1. InAlPSb (space group Pmc21): PET-OMAD-S (machine-learned potential) unit-cell volume 214.3 Å³, number of formula units Z 2
2. anti-CdI2-type dititanium monoxide: DFT (PBEsol) unit-cell volume (3 atoms) 35.67 Å³
3. rhenium tetraboride (space group P6$_{3}$/mmc, #194): DFT (PBEsol) unit-cell volume (Z = 2) 79.40 Å³
4. HgMgS$_{2}$ (space group P3m1, #156): DFT-LDA unit-cell volume 93.05 Å³, number of atoms in the cell 4, volume per atom 23.26 Å³